compound; space group; functional; remark; magnetic moment [μB per formula unit]
CuAcTeO₆; P312; r2SCAN+rVV10; other calculations of this phase find no net moment; 2.00
InMnVF6; P312; r²SCAN; another spin order may be lower; 7.00
CaZn; Pnma; r2SCAN+rVV10; -; 0.00
D03 trimanganese silicide; -; B3LYP; -; 3.47
Ti₈MgCa₇O₂₄; R3; r²SCAN; -; 0.00
VTi₂Sr₃O₈; P-3m1; r2SCAN+U; -; 0.00
KAu2In3; P6/mmm; GGA-PBEsol; -; 0.00
VPdTe; I-4m2; r²SCAN; -; 0.00
Co₅Mn₃; Pmm2; OFR2; "doubtful; another spin order may be lower"; 2.26
CaMn4O8; P-1; r2SCAN+U; -; 0.00
GaGeBi₂; P6₃/mmc; r2SCAN+rVV10; -; 0.00
NiTaReO6; P42nm; r²SCAN; -; 0.00
AlCoGe; P4/nmm; r2SCAN+rVV10; other calculations of this phase find no net moment; 0.6
V2O5; P4/n; HSEsol; -; 0.00
HgCo(SeCN)4; I-4; r²SCAN; -; 3.00
PtCoV; Imm2; r²SCAN; -; 0.00